Simulation summary

- magnesium boride MgB7 (Imma, #74), at T = 600 K: DFT-r2SCAN κ_lat 5.8 W m⁻¹ K⁻¹, kL (no isotope scattering) 6.3 W m⁻¹ K⁻¹, phonon thermal conductivity for a grain size of 100 nm 5.3 W m⁻¹ K⁻¹, phononic thermal diffusivity 1.4 mm²/s, CV per unit volume 4.27 MJ/(m³ K), heat-capacity-weighted mean anharmonic linewidth relative to frequency (%) 1.6
- Na4Al3Si3O12Cl (P-43n, #218), at T = 300 K: DFT-r2SCAN κ_lat 4.5 W m⁻¹ K⁻¹, kL (no isotope scattering) 4.5 W m⁻¹ K⁻¹, phonon thermal conductivity for a grain size of 100 nm 2.8 W m⁻¹ K⁻¹, phononic thermal diffusivity 2.4 mm²/s, CV per unit volume 1.88 MJ/(m³ K), heat-capacity-weighted mean anharmonic linewidth relative to frequency (%) 2.4 [expt.: thermal conductivity = 2.51 W/(m K) (sodalite, 298 K)]
- Ruddlesden–Popper LiLaTiO4, at T = 600 K: DFT-r2SCAN κ_lat 3.6 W m⁻¹ K⁻¹, kL (no isotope scattering) 3.6 W m⁻¹ K⁻¹, phonon thermal conductivity for a grain size of 100 nm 3.1 W m⁻¹ K⁻¹, phononic thermal diffusivity 1.1 mm²/s, CV per unit volume 3.14 MJ/(m³ K), heat-capacity-weighted mean anharmonic linewidth relative to frequency (%) 6.3
- K2AgAuTe2 (P-6m2), at 300 K: r²SCAN+rVV10 κ_lat 1.1 W m⁻¹ K⁻¹, kL (no isotope scattering) 1.1 W m⁻¹ K⁻¹, phonon thermal conductivity for a grain size of 100 nm 0.80 W m⁻¹ K⁻¹, phononic thermal diffusivity 0.86 mm²/s, CV per unit volume 1.33 MJ/(m³ K), heat-capacity-weighted mean anharmonic linewidth relative to frequency (%) 4.5
- sodium cobalt oxide Na3CoO3 (P-1, #2), at T = 300 K: r²SCAN+U κ_lat 3.0 W m⁻¹ K⁻¹, kL (no isotope scattering) 3.0 W m⁻¹ K⁻¹, phonon thermal conductivity for a grain size of 100 nm 2.4 W m⁻¹ K⁻¹, phononic thermal diffusivity 1.2 mm²/s, CV per unit volume 2.56 MJ/(m³ K), heat-capacity-weighted mean anharmonic linewidth relative to frequency (%) 3.6
- barium sulfide BaS2 (C2/c, #15), at T = 300 K: r²SCAN+rVV10 κ_lat (a axis) 2.9 W m⁻¹ K⁻¹, κ_lat (b axis) 3.5 W m⁻¹ K⁻¹, c-axis lattice thermal conductivity 3.3 W m⁻¹ K⁻¹
- manganese tantalum oxide Mn4Ta2O9 (P-3c1, #165), at T = 600 K: r²SCAN+U κ_lat 2.3 W m⁻¹ K⁻¹, kL (no isotope scattering) 2.3 W m⁻¹ K⁻¹, phonon thermal conductivity for a grain size of 100 nm 2.0 W m⁻¹ K⁻¹, phononic thermal diffusivity 0.69 mm²/s, CV per unit volume 3.30 MJ/(m³ K), heat-capacity-weighted mean anharmonic linewidth relative to frequency (%) 6.9
- Ga2TeS2 (Cc, #9), at T = 600 K: r²SCAN+rVV10 κ_lat (a axis) 1.9 W m⁻¹ K⁻¹, κ_lat (b axis) 1.6 W m⁻¹ K⁻¹, c-axis lattice thermal conductivity 2.6 W m⁻¹ K⁻¹
- magnesium nickel tantalum oxide Mg2Ni2Ta2O9 (P-3c1, #165), at T = 600 K: r²SCAN+U κ_lat 3.9 W m⁻¹ K⁻¹, kL (no isotope scattering) 4.0 W m⁻¹ K⁻¹, phonon thermal conductivity for a grain size of 100 nm 2.9 W m⁻¹ K⁻¹, phononic thermal diffusivity 1.1 mm²/s, CV per unit volume 3.58 MJ/(m³ K), heat-capacity-weighted mean anharmonic linewidth relative to frequency (%) 4.4
- D88 Ti5Si3, at T = 600 K: DFT-r2SCAN (remark: metallic, and in good metals electrons carry most of the heat; by r2SCAN, their part is 16 W/(m K) at 300 K; the lattice part leaves out scattering by electrons, so may be too high) κ_lat 7.6 W m⁻¹ K⁻¹, kL (no isotope scattering) 7.8 W m⁻¹ K⁻¹, phonon thermal conductivity for a grain size of 100 nm 5.7 W m⁻¹ K⁻¹, phononic thermal diffusivity 2.9 mm²/s, CV per unit volume 2.60 MJ/(m³ K), heat-capacity-weighted mean anharmonic linewidth relative to frequency (%) 1.1
- magnesium cadmium zinc oxide Mg6CdZnO8 (P4/mmm, #123), at T = 600 K: DFT-r2SCAN κ_lat 5.5 W m⁻¹ K⁻¹, kL (no isotope scattering) 5.6 W m⁻¹ K⁻¹, phonon thermal conductivity for a grain size of 100 nm 3.8 W m⁻¹ K⁻¹, phononic thermal diffusivity 1.4 mm²/s, CV per unit volume 3.89 MJ/(m³ K), heat-capacity-weighted mean anharmonic linewidth relative to frequency (%) 5.7
- NaAlO2 (Pna21), at 300 K: DFT-r2SCAN κ_lat (a axis) 7.4 W m⁻¹ K⁻¹, κ_lat (b axis) 11 W m⁻¹ K⁻¹, c-axis lattice thermal conductivity 8.6 W m⁻¹ K⁻¹
- intermetallic Ba2CaBi2 (Cmc2_1, #36), at T = 300 K: r²SCAN+rVV10 κ_lat 1.0 W m⁻¹ K⁻¹, kL (no isotope scattering) 1.0 W m⁻¹ K⁻¹, phonon thermal conductivity for a grain size of 100 nm 0.77 W m⁻¹ K⁻¹, phononic thermal diffusivity 1.1 mm²/s, CV per unit volume 0.94 MJ/(m³ K), heat-capacity-weighted mean anharmonic linewidth relative to frequency (%) 1.5
- strontium arsenide SrAs (P-62m, #189), at T = 300 K: r²SCAN+rVV10 κ_lat (a axis) 4.4 W m⁻¹ K⁻¹, κ_lat (b axis) 4.4 W m⁻¹ K⁻¹, c-axis lattice thermal conductivity 4.5 W m⁻¹ K⁻¹
- rubidium ytterbium oxide RbYbO2 (R-3m, #166), at T = 300 K: DFT-r2SCAN κ_lat 9.4 W m⁻¹ K⁻¹, kL (no isotope scattering) 9.6 W m⁻¹ K⁻¹, phonon thermal conductivity for a grain size of 100 nm 7.0 W m⁻¹ K⁻¹, phononic thermal diffusivity 4.3 mm²/s, CV per unit volume 2.21 MJ/(m³ K), heat-capacity-weighted mean anharmonic linewidth relative to frequency (%) 1.6
- titanium selenide TiSe3 (P2_1/m, #11), at T = 300 K: r²SCAN+rVV10 κ_lat 3.5 W m⁻¹ K⁻¹, kL (no isotope scattering) 3.6 W m⁻¹ K⁻¹, phonon thermal conductivity for a grain size of 100 nm 2.7 W m⁻¹ K⁻¹, phononic thermal diffusivity 2.0 mm²/s, CV per unit volume 1.79 MJ/(m³ K), heat-capacity-weighted mean anharmonic linewidth relative to frequency (%) 3.4